First-principles data

Ti6ON2 (P-31m) by r2SCAN → calculated density 4.99 g/cm³, decomposition energy ΔE_d (compound minus competing phases) 15 meV atom⁻¹, cohesive energy of the solid 6.12 eV/atom, density of states at the Fermi level 0.67 per eV per atom
InB4P5 (R3m) by r2SCAN → calculated density 3.625 g/cm³, mean nearest-neighbor separation 2.015 Å, lattice parameter along the a axis 3.167 Å, unit cell dimension c 49.50 Å, mean bond length between the B site and its 4 nearest neighbours 1.949 Å
famatinite Cu₃SbS₄ (I4̄2m) by r2SCAN → calculated density 4.72 g/cm³, decomposition energy ΔE_d (compound minus competing phases) 15 meV atom⁻¹, cohesive energy of the solid 3.57 eV/atom, density of states at the Fermi level 0.12 per eV per atom; vs experiment: density 4.69 g/cm³ (famatinite, 299 K, X-ray cell volume)
ZrIrSi (P2₁/m) by r2SCAN → calculated density 10.74 g/cm³, mean nearest-neighbor separation 2.549 Å, lattice parameter along the a axis 6.567 Å, length of lattice vector b 3.906 Å, unit cell dimension c 11.27 Å, β (conventional cell) 90.33 deg